## WCaN2 (space group P2_1/m)
r²SCAN results
ΔEf: -0.93 eV/atom

## HfPtGe (space group Pnma)
WC results
remark: doubtful: it includes the strain energy of another functional's geometry
ΔEf: -0.95 eV/atom

## Cd4RbAs3 (space group R-3m)
r²SCAN+rVV10 results
ΔEf: -0.33 eV/atom

## GaRhCoTi (space group F-43m)
r²SCAN results
ΔEf: -0.72 eV/atom

## ordered Mg0.25Zn0.75S (space group P3m1)
r²SCAN+D4 results
ΔEf: -1.19 eV/atom

## PdMo2Si3 (space group Amm2)
HSE06 results
ΔEf: -0.12 eV/atom

## VTi2O4 (space group C2/m)
r²SCAN+U results
ΔEf: -2.84 eV/atom

## CrZr2HfN4 (space group C2)
PBEsol results
ΔEf: -1.52 eV/atom

## Sc2O2Se (space group P-3m1)
r²SCAN results
ΔEf: -3.22 eV/atom

## InCu4Sc (space group F-43m)
HSE06 results
remark: doubtful: it includes the strain energy of another functional's geometry
ΔEf: -0.31 eV/atom

## Hf4NiB (space group P4/mcc)
r²SCAN results
ΔEf: -0.33 eV/atom

## Ga4Mg3 (space group Immm)
r²SCAN results
ΔEf: -0.09 eV/atom

## IrScSi3 (space group I4mm)
r²SCAN results
ΔEf: -0.66 eV/atom

## ZnPtCaSr (space group F-43m)
BLYP results
ΔEf: -0.70 eV/atom

## HfRb2Cl2Br4 (space group C2/m)
LDA results
remark: doubtful: it includes the strain energy of another functional's geometry
ΔEf: -2.01 eV/atom

## InBe2Si2N5 (space group P2_1)
r²SCAN results
ΔEf: -1.07 eV/atom

## Pu2UN4 (space group Pbam)
r²SCAN results
ΔEf: -1.60 eV/atom

## BiGaNb6 (space group Pm-3)
PET-MAD-S 1.6 (machine-learned potential) results
ΔEf: -0.14 eV/atom

## La3AsS3 (space group P2_1/m)
r²SCAN results
ΔEf: -2.28 eV/atom

## HfAu2S3 (space group R-3m)
r²SCAN+rVV10 results
ΔEf: -0.64 eV/atom

## CuCdF4 (space group P21/c)
r²SCAN+U results
ΔEf: -2.16 eV/atom

## Ni5GeGa (space group P4/mmm)
r²SCAN+rVV10 results
ΔEf: -0.15 eV/atom

## NbK2OF5 (space group I4)
r²SCAN results
ΔEf: -3.22 eV/atom

## PbS2 (space group Pa-3)
r²SCAN+rVV10 results
ΔEf: -0.37 eV/atom